Q: What does r2SCAN meta-GGA give for Yb2SnH2 [I4/mmm]?
A: The unit cell volume is 175.8 Å³ and the number of atoms in the cell is 10.

Q: What does r²SCAN+D3(BJ) give for AsPO2F2 [P1]?
A: The volume of the conventional unit cell is 91.81 Å³ and the number of atoms in the cell is 6.

Task: estimate the HSE06 hybrid DFT result for Cd3BeS2Te2 [Pm].
Answer: cell volume V 215.1 Å³, number of formula units Z 1 and volume per atom 26.89 Å³

Q: What does DFT (PBE) give for Cs2LiSbI6 [Amm2]?
A: The volume of the unit cell (20 atoms) is 938.5 Å³ and the volume per atom is 46.92 Å³.

Task: estimate the r²SCAN+D3(BJ) result for Hf2S2TeSe [Pmc21] (remark: doubtful).
Answer: cell volume 308.4 Å³ and number of formula units Z 2

Q: What does r2SCAN meta-GGA give for KNa2Ag3Sb2 [R-3m]?
A: The unit cell volume (hexagonal axes, 24 atoms) is 653.0 Å³.

Q: What does MACE-MPA-0 (machine-learned potential) give for ThCuNO [P4/nmm]?
A: The unit cell volume is 105.3 Å³, the number of formula units Z is 2 and the volume per atom is 13.16 Å³.

Q: What does PET-OMAD-S (machine-learned potential) give for Pd3Sb2Se2 [C2/m]?
A: The unit cell volume (28 atoms) is 563.8 Å³.